| crystal | space group | case | theory | result |
|---|---|---|---|---|
| fcc Ca | Fm-3m | at 0.5 GPa | DFT-PBEsol | density of states within about 0.2 eV of the Fermi level 1.226 states/eV per atom; mean Fermi velocity 3.402 10⁵ m/s; Drude plasma energy (mean over directions) 3.974 eV; resistivity times mean free path, ρλ (mean over directions) 11.90 10⁻¹⁶ Ω m² |
| zinc-blende Si0.5Ge0.5 | - | -0.8% isotropic strain within the (001) plane | Tersoff (force field) | energy relative to the unstrained cell 1.317 meV/atom; mean in-plane stress, positive in tension -1.250 GPa |
| tetragonal Fe2Ni5Si | P4/mmm | - | DFT-r2SCAN | shear modulus 97 GPa; Young's modulus 252 GPa |
| TiFeAs | Pnma | no spin | r2SCAN+rVV10 | density 7.46 g/cm³; cohesive energy 4.90 eV/atom; states at Fermi level 0.848 per eV per atom |